First-principles data

formula  space group  system  theory  result
FeNiPd  C2/m  -  DFT (r2SCAN)  magnetic moment on the iron atom 3.21 μ_B; magnetic moment on the nickel atom 0.81 μ_B; magnetic moment on the palladium atom 0.26 μ_B
monoclinic Ta₂PtSe₇  #12  (201̄) facet, outermost layer Se (out of TaSe), subsurface half a plane of Se, Ta, Se, half a plane of Se, Pt, Se, Se, Ta (out of TaSe) and Se  r2SCAN+rVV10  outward shift δz of outer Se atoms with respect to mid-slab -0.29 Å